Simulation summary

1. intermetallic ScPdSn (#190): Meep, on r²SCAN wire-grid polarizer extinction ratio at 365 nm 31.7 dB, transmittance of the wire-grid polariser at a wavelength of 365 nm 66 %
2. intermetallic Pd₄Cu (#139): Meep, on r²SCAN wire-grid polarizer extinction ratio at 365 nm 22.8 dB, transmittance of the wire-grid polariser at a wavelength of 365 nm 67 %
3. Sc₃Sb₂Se (#71): Meep, on r²SCAN wire-grid polarizer extinction ratio at 365 nm 26.1 dB, transmittance of the wire-grid polariser at a wavelength of 365 nm 65 %
4. CaNb3O6 (Immm): Meep, on r²SCAN with the gap of HSE06 wire-grid polarizer extinction ratio at 365 nm 11.9 dB, transmittance of the wire-grid polariser at a wavelength of 365 nm 70 %
5. strontium vanadium oxide Sr₂V₃O₉ (#9): Meep, on r²SCAN+U with the gap of HSE06 wire-grid polarizer extinction ratio at 365 nm 0.1 dB, transmittance of the wire-grid polariser at a wavelength of 365 nm 96 %
6. manganese cobalt silicide Mn₃CoSi (#198): Meep, on r²SCAN wire-grid polarizer extinction ratio at 365 nm 31.4 dB, transmittance of the wire-grid polariser at a wavelength of 365 nm 66 %
7. intermetallic YMn₂Pd₉ (#123): Meep, on r²SCAN wire-grid polarizer extinction ratio at 365 nm 27.5 dB, transmittance of the wire-grid polariser at a wavelength of 365 nm 67 %
8. barium nickel oxide Ba₃NiO₄ (#167): Meep, on r²SCAN with the gap of HSE06 wire-grid polarizer extinction ratio at 365 nm 0.0 dB, transmittance of the wire-grid polariser at a wavelength of 365 nm 96 %
9. ZrAl4C4 (P-3m1): Meep, on r²SCAN wire-grid polarizer extinction ratio at 365 nm 7.5 dB, transmittance of the wire-grid polariser at a wavelength of 365 nm 83 %
10. SnWO4 (Pnna), gap: HSE06, wavelength: 365, period: 100, width: 30, height: 150: Meep, on r²SCAN with the gap of HSE06 wire-grid polarizer extinction ratio at 365 nm 8.2 dB, transmittance of the wire-grid polariser at a wavelength of 365 nm 83 %